Computed values

Na2CoS2 (Ibam), at 300 K by DFT-r2SCAN -> upper cut-off frequency enclosing 50% of the integrated spectral thermal conductivity κ(ω) 45 1/cm, upper cut-off frequency enclosing 90% of the integrated spectral thermal conductivity κ(ω) 133 1/cm
aluminogermanate sodalite Na4Al3Ge3O12Cl, at 300 K by DFT-r2SCAN -> upper cut-off frequency enclosing 50% of the integrated spectral thermal conductivity κ(ω) 38 1/cm, upper cut-off frequency enclosing 90% of the integrated spectral thermal conductivity κ(ω) 90 1/cm
BaLu2Te4 (Pnma), at 300 K by r²SCAN+rVV10 -> upper cut-off frequency enclosing 50% of the integrated spectral thermal conductivity κ(ω) 32 1/cm, upper cut-off frequency enclosing 90% of the integrated spectral thermal conductivity κ(ω) 79 1/cm
calcium zirconium sulfide (Pnma), at 300 K by DFT-r2SCAN -> upper cut-off frequency enclosing 50% of the integrated spectral thermal conductivity κ(ω) 60 1/cm, upper cut-off frequency enclosing 90% of the integrated spectral thermal conductivity κ(ω) 179 1/cm
BaMn2AsP (I4mm), at 600 K by DFT-r2SCAN -> upper cut-off frequency enclosing 50% of the integrated spectral thermal conductivity κ(ω) 57 1/cm, upper cut-off frequency enclosing 90% of the integrated spectral thermal conductivity κ(ω) 151 1/cm
Sr2BiInO6 (P21/c), at 300 K by DFT-r2SCAN -> upper cut-off frequency enclosing 50% of the integrated spectral thermal conductivity κ(ω) 58 1/cm, upper cut-off frequency enclosing 90% of the integrated spectral thermal conductivity κ(ω) 180 1/cm
YBiO3 (Pnma), at 600 K by DFT-r2SCAN -> upper cut-off frequency enclosing 50% of the integrated spectral thermal conductivity κ(ω) 49 1/cm, upper cut-off frequency enclosing 90% of the integrated spectral thermal conductivity κ(ω) 188 1/cm
olivine-type Mn2SiSe4, at 300 K by DFT-r2SCAN -> upper cut-off frequency enclosing 50% of the integrated spectral thermal conductivity κ(ω) 39 1/cm, upper cut-off frequency enclosing 90% of the integrated spectral thermal conductivity κ(ω) 108 1/cm
Tm2CuB4O10 (P21/c), at 600 K by DFT-r2SCAN -> upper cut-off frequency enclosing 50% of the integrated spectral thermal conductivity κ(ω) 65 1/cm, upper cut-off frequency enclosing 90% of the integrated spectral thermal conductivity κ(ω) 652 1/cm
double perovskite Ca2FeOsO6 (P21/c), at 300 K by r²SCAN+U -> upper cut-off frequency enclosing 50% of the integrated spectral thermal conductivity κ(ω) 77 1/cm, upper cut-off frequency enclosing 90% of the integrated spectral thermal conductivity κ(ω) 191 1/cm
FeAlF6 (R-3), at 600 K by r²SCAN+U -> upper cut-off frequency enclosing 50% of the integrated spectral thermal conductivity κ(ω) 94 1/cm, upper cut-off frequency enclosing 90% of the integrated spectral thermal conductivity κ(ω) 313 1/cm
Nb2FePtSn2 (I-42d), at 600 K by DFT-r2SCAN -> upper cut-off frequency enclosing 50% of the integrated spectral thermal conductivity κ(ω) 56 1/cm, upper cut-off frequency enclosing 90% of the integrated spectral thermal conductivity κ(ω) 163 1/cm
Ba3In2(PO4)4 (P21/c), at 600 K by DFT-r2SCAN -> upper cut-off frequency enclosing 50% of the integrated spectral thermal conductivity κ(ω) 39 1/cm, upper cut-off frequency enclosing 90% of the integrated spectral thermal conductivity κ(ω) 188 1/cm
ZnGaAlO4 (Imma), at 600 K by DFT-r2SCAN -> upper cut-off frequency enclosing 50% of the integrated spectral thermal conductivity κ(ω) 83 1/cm, upper cut-off frequency enclosing 90% of the integrated spectral thermal conductivity κ(ω) 259 1/cm
CdZn2O3 (Cc), at 300 K by DFT-r2SCAN -> upper cut-off frequency enclosing 50% of the integrated spectral thermal conductivity κ(ω) 50 1/cm, upper cut-off frequency enclosing 90% of the integrated spectral thermal conductivity κ(ω) 150 1/cm
KMgAs (P4/nmm), at 300 K by r²SCAN+rVV10 -> upper cut-off frequency enclosing 50% of the integrated spectral thermal conductivity κ(ω) 68 1/cm, upper cut-off frequency enclosing 90% of the integrated spectral thermal conductivity κ(ω) 150 1/cm
Ba5V3O12F (P63/m), at 300 K by DFT-r2SCAN -> upper cut-off frequency enclosing 50% of the integrated spectral thermal conductivity κ(ω) 33 1/cm, upper cut-off frequency enclosing 90% of the integrated spectral thermal conductivity κ(ω) 101 1/cm
RbSmO2 (R-3m), at 600 K by DFT-r2SCAN -> upper cut-off frequency enclosing 50% of the integrated spectral thermal conductivity κ(ω) 82 1/cm, upper cut-off frequency enclosing 90% of the integrated spectral thermal conductivity κ(ω) 169 1/cm
cubic perovskite barium stannate, at 300 K by DFT-r2SCAN -> upper cut-off frequency enclosing 50% of the integrated spectral thermal conductivity κ(ω) 90 1/cm, upper cut-off frequency enclosing 90% of the integrated spectral thermal conductivity κ(ω) 263 1/cm
Tl2SnO3 (Pnma), at 300 K by DFT-r2SCAN -> upper cut-off frequency enclosing 50% of the integrated spectral thermal conductivity κ(ω) 76 1/cm, upper cut-off frequency enclosing 90% of the integrated spectral thermal conductivity κ(ω) 218 1/cm
BaV(SO4)2 (R-3), at 300 K by r²SCAN+U -> upper cut-off frequency enclosing 50% of the integrated spectral thermal conductivity κ(ω) 54 1/cm, upper cut-off frequency enclosing 90% of the integrated spectral thermal conductivity κ(ω) 162 1/cm
chromium oxide trifluoride (P41), at 300 K by r²SCAN+U -> upper cut-off frequency enclosing 50% of the integrated spectral thermal conductivity κ(ω) 57 1/cm, upper cut-off frequency enclosing 90% of the integrated spectral thermal conductivity κ(ω) 325 1/cm
LaSi3N5 (P212121), at 600 K by DFT-r2SCAN -> upper cut-off frequency enclosing 50% of the integrated spectral thermal conductivity κ(ω) 64 1/cm, upper cut-off frequency enclosing 90% of the integrated spectral thermal conductivity κ(ω) 402 1/cm
Cu2ZnSiTe2S2 (C2), at 300 K by DFT-r2SCAN -> upper cut-off frequency enclosing 50% of the integrated spectral thermal conductivity κ(ω) 36 1/cm, upper cut-off frequency enclosing 90% of the integrated spectral thermal conductivity κ(ω) 56 1/cm
Na2Li3FeO4 (Pnnm), at 300 K by r²SCAN+U -> upper cut-off frequency enclosing 50% of the integrated spectral thermal conductivity κ(ω) 62 1/cm, upper cut-off frequency enclosing 90% of the integrated spectral thermal conductivity κ(ω) 171 1/cm
BaMgSe2 (Pnma), at 300 K by r²SCAN+rVV10 -> upper cut-off frequency enclosing 50% of the integrated spectral thermal conductivity κ(ω) 45 1/cm, upper cut-off frequency enclosing 90% of the integrated spectral thermal conductivity κ(ω) 119 1/cm
Ta4Ir5Sb5 (I-4), at 600 K by DFT-r2SCAN -> upper cut-off frequency enclosing 50% of the integrated spectral thermal conductivity κ(ω) 49 1/cm, upper cut-off frequency enclosing 90% of the integrated spectral thermal conductivity κ(ω) 110 1/cm
Hg2CdTe3 (Cc), at 300 K by r²SCAN+rVV10 -> upper cut-off frequency enclosing 50% of the integrated spectral thermal conductivity κ(ω) 15 1/cm, upper cut-off frequency enclosing 90% of the integrated spectral thermal conductivity κ(ω) 70 1/cm
KNd2CuS4 (Cmcm), at 300 K by DFT-r2SCAN -> upper cut-off frequency enclosing 50% of the integrated spectral thermal conductivity κ(ω) 43 1/cm, upper cut-off frequency enclosing 90% of the integrated spectral thermal conductivity κ(ω) 100 1/cm
GePN3 (P21), at 300 K by DFT-r2SCAN -> upper cut-off frequency enclosing 50% of the integrated spectral thermal conductivity κ(ω) 79 1/cm, upper cut-off frequency enclosing 90% of the integrated spectral thermal conductivity κ(ω) 154 1/cm
La4N2Te3 (Pnma), at 300 K by r²SCAN+rVV10 -> upper cut-off frequency enclosing 50% of the integrated spectral thermal conductivity κ(ω) 34 1/cm, upper cut-off frequency enclosing 90% of the integrated spectral thermal conductivity κ(ω) 314 1/cm
MnSc2Se2S2 (Cm), at 300 K by DFT-r2SCAN -> upper cut-off frequency enclosing 50% of the integrated spectral thermal conductivity κ(ω) 56 1/cm, upper cut-off frequency enclosing 90% of the integrated spectral thermal conductivity κ(ω) 166 1/cm